DFT results

When trigonal Cu2 Sr1 Te2 (space group No. 164) is calculated with r2SCAN+rVV10, the energy above the hull (EAH) is 98 meV per atom, the cohesive energy is 3.80 eV per atom, the D_calc is 6.23 g/cm³ and the formation energy per atom including spin-orbit coupling is -0.748 eV per atom.

We ran HSE06 on interstitial N diffusion in hexagonal Be1 O1 (space group No. 186) (wurtzite, charge state -3) and found that its three-dimensional migration energy is 2.91 eV.

When tetragonal S2 V1 (space group No. 119) is calculated with r²SCAN, the average volume per atom is 18.3 Å³/atom.

We ran r²SCAN on tetragonal Ag2 Bi1 Mg2 (space group No. 127) and found that its ε_1 at 633 nm is -21 and its imaginary part of the relative permittivity at 633 nm is 24.